DFT results

BaCaCo₂Fe₂O₇ in #1; r2SCAN+U; C44 34.6 GPa; C55 31.5 GPa; C66 36.0 GPa; C14 -1.1 GPa; C15 1.1 GPa; C16 0.8 GPa